Simulation summary

formula & symmetry & theory & speed of sound (longitudinal, polycrystalline) [km s⁻¹] & transverse acoustic velocity v_T in polycrystalline form [km s⁻¹] & elastic-constant Debye temperature T_D [K] \\
\hline
La₂Al₂SeS₃ & Cm, No. 8 & BEEF-vdW & 4.970 & 2.902 & 334.6 \\